According to r²SCAN, ordered TlI₀.₅Cl₀.₅ [#166] has an electronic part of the relative permittivity at the r²SCAN level of 5.04.